MACE-MPA-0 (machine-learned potential) predicts that ZrMoSi [Pnma] has a conventional cell volume of 203.8 Å³ and a number of atoms in the cell of 12.

PET-OMat-S (machine-learned potential) predicts that SrLiSb [P$\bar{6}$m2] has a conventional cell volume of 87.32 Å³ and a number of atoms in the cell of 3.

DFT (PBEsol) predicts that ScIn$_2$Ga$_4$AlAs$_8$ [Pm] has a conventional cell volume (16 atoms) of 395.9 Å³.

r2SCAN meta-GGA gives Ce3Pt8Au [R3m] a conventional cell volume (hexagonal axes, 36 atoms) of 681.8 Å³.

DFT (PBE) predicts that Hg$_5$ZnP$_2$BiAs [Amm2] has a conventional cell volume (Z = 2) of 544.0 Å³.

DFT (PBE) gives CsPa$_3$As$_4$ [R$\bar{3}$m] a conventional cell volume (hexagonal axes) of 683.8 Å³ and a number of formula units Z of 3.

r2SCAN meta-GGA gives BiReO5 [P212121] a conventional cell volume of 501.8 Å³ and a number of atoms in the cell of 28.

PET-MAD-S 1.6 (machine-learned potential) predicts that HgGa2Te4 [I-4] has a conventional cell volume of 457.1 Å³ and a number of atoms in the cell of 14.

DFT (PBEsol) predicts that BaSrFeH$_6$ [F$\bar{4}$3m] has a conventional cell volume (36 atoms) of 438.0 Å³ and a volume per atom of 12.17 Å³.

r2SCAN meta-GGA gives Ru4IrRh3Co6 [Pm] a conventional cell volume of 178.7 Å³ and a number of atoms in the cell of 14.

PET-OMat-S (machine-learned potential) gives K$_2$Sn$_2$CTe [P3m1] a conventional cell volume (6 atoms) of 175.4 Å³.

CAM-B3LYP gives LaAs$_2$O$_4$Br [P4/mmm] a conventional cell volume of 126.7 Å³ and a number of atoms in the cell of 8.

r2SCAN+rVV10 gives Ga$_4$SiS$_4$ [I$\bar{4}$] a conventional cell volume (Z = 2) of 388.4 Å³ and a volume per atom of 21.58 Å³.

SevenNet-0 (machine-learned potential) predicts that Mg3Cd5O8 [Pm] has a conventional cell volume of 241.3 Å³ and a number of atoms in the cell of 16.

r2SCAN meta-GGA predicts that Hf26Nb2Mo4C19N13 [P4/mmm] has a conventional cell volume of 757.8 Å³ and a number of formula units Z of 1.

r2SCAN+rVV10 predicts that Ta$_{15}$NbW$_{16}$O$_{87}$Te [R3m] has a conventional cell volume (hexagonal axes, Z = 3) of 5627 Å³.

DFT (PBE) gives chalcopyrite CuInTe$_2$ a conventional cell volume (Z = 4) of 500.9 Å³.

r2SCAN+U predicts that Mn$_2$Fe$_4$O$_9$ [C2/c] has a conventional cell volume (Z = 4) of 609.6 Å³ and a volume per atom of 10.16 Å³.

PET-OMat-S (machine-learned potential) predicts that Si$_3$Sb$_4$ [P6$_3$/m] has a conventional cell volume (Z = 2) of 461.5 Å³.

DFT (PBEsol) predicts that ramsdellite MnO$_2$ (remark: not the ground state) has a conventional cell volume (12 atoms) of 119.3 Å³ and a volume per atom of 9.938 Å³.

MACE-MPA-0 (machine-learned potential) gives LaTaO$_4$ [Cmc2$_1$] a conventional cell volume of 337.7 Å³ and a number of atoms in the cell of 24.

r2SCAN+rVV10 gives RbTlHgCl$_6$ [P312] a conventional cell volume of 283.8 Å³ and a number of atoms in the cell of 9.

DFT (PBEsol) predicts that Li$_2$NiCuP$_2$ [P$\bar{4}$m2] has a conventional cell volume (6 atoms) of 77.88 Å³.

r2SCAN meta-GGA gives K$_3$Lu(PO$_4$)$_2$ [P$\bar{3}$] a conventional cell volume (Z = 3) of 615.3 Å³ and a volume per atom of 14.65 Å³.

DFT (PBEsol) predicts that Au2AgCu [P4/mmm] has a conventional cell volume (Z = 1) of 61.95 Å³.

DFT (PBE) predicts that InSnO$_3$I [Pmmm] has a conventional cell volume (6 atoms) of 109.8 Å³.

DFT (PBEsol) gives YbPbTe$_2$ [R$\bar{3}$m] a conventional cell volume (hexagonal axes, 12 atoms) of 385.2 Å³ and a volume per atom of 32.10 Å³.

r2SCAN meta-GGA predicts that Ti$_5$Rh$_6$Al [Immm] has a conventional cell volume of 347.5 Å³ and a number of formula units Z of 2.

MS0 gives La2AlSn [Amm2] a conventional cell volume of 244.9 Å³ and a number of formula units Z of 2.

HSE06 hybrid DFT gives Ca$_2$Ga$_2$Al$_2$Se$_7$S [Pm] a conventional cell volume (14 atoms) of 364.2 Å³.

rVV10 gives C14H10As4 [P-1] a conventional cell volume of 345.2 Å³, a number of atoms in the cell of 28 and a volume per atom of 12.33 Å³.

PBE+D3 predicts that Ba2H3NSe6 [P-62m] has a conventional cell volume (Z = 1) of 289.4 Å³ and a volume per atom of 24.12 Å³.